DFT results

Task: estimate the r2SCAN+U+rVV10 result for CuAgK4SiF12 [Immm] (remark: not an altermagnet).
Answer: spin polarisation of a current along its best direction 0.00 %, largest altermagnetic splitting 0.00 eV and mean altermagnetic splitting 0.000 eV